Computed values

CdMg₃Po₄ (space group No. 215) by r2SCAN+rVV10 -> energy separation ΔE to the next valence band 0.00 eV
Nb₆LuCsCl₁₈ (space group No. 163) by r²SCAN -> energy separation ΔE to the next valence band 0.05 eV
RhCa₂NaO₄ (space group No. 65) by r²SCAN -> energy separation ΔE to the next valence band 0.58 eV
Ga₂Ba₂SiO₇ (space group No. 4) by r²SCAN -> energy separation ΔE to the next valence band 0.04 eV